First-principles data

Q: What does r2SCAN+D3 give for monoclinic CePO4?
A: The conventional cell volume (Z = 4) is 299.0 Å³.